| Compound | Symmetry | Theory | Result |
|---|---|---|---|
| Rb2LiAuH6 | I4/mmm | HSE06 hybrid DFT | electron effective mass m* 0.89 m0 |
| F1 O3 Rb1 U1 | P2_1/m | r2SCAN meta-GGA | energy above hull (E_hull) 0.0 meV per atom; cohesive energy (E_coh) 5.82 eV per atom; D_calc 6.48 g/cm3; formation energy with SOC -3.239 eV per atom |